compound  symmetry  theory  lead of the lowest order, collinear or not, over parallel spins [meV per magnetic atom]
Mn3SiN4  I-42m  r2SCAN  248